Computed values

| compound | space group | theory | result | experiment |
|---|---|---|---|---|
| tetragonal RaAl2F8 | I-42m | r²SCAN | net magnetic moment μ 0.00 μ_B/atom | - |
| monoclinic NaNbS6 | Cc | at 1550 nm, r2SCAN carried to HSE06's gap by Miller's rule | co-polarized second-harmonic d coefficient at 1550 nm along the optimal direction 9.04 pm/V; orientationally averaged second-order non-linear coefficient d for a 1550 nm pump 5.70 pm/V; d_eff²/n³ for phase-matched SHG at 1550 nm 2.90 pm²/V²; maximum phase-matched effective nonlinear coefficient at 1550 nm 5.72 pm/V | - |
| orthorhombic Cs2KTaS4 | P2_12_12_1 | r²SCAN | cell volume per atom 34.4 Å³ per atom | - |
| normal spinel magnesium aluminate | - | PBEsol | lowest optical phonon frequency at Γ (imaginary shown as negative) 254.3 cm-1; κ_l,avg (300 K) 34.06 W/(m K); κ_l,avg (300 K, no isotope scattering) 34.47 W/(m K) | thermal conductivity = 14.6 W/(m K) (spinel, 298 K) |
| Fe2BrF5 | Imm2 | r2SCAN+rVV10 | theoretical density 4.09 g/cc; formation energy ΔE_cp relative to the most competing phases 81 meV per atom; E_coh per atom 4.20 eV/atom | - |
| CdRuBr6 | C2 | r2SCAN+rVV10 | net magnetic moment μ 0.00 μ_B/atom | - |
| tetragonal LiBiOI2 | P4/nmm | rev-vdW-DF2 | enthalpy of formation -1.08 eV/atom | - |
| tetragonal Cu2AuGa | P4/nmm | r²SCAN | enthalpy of formation -0.08 eV/atom | - |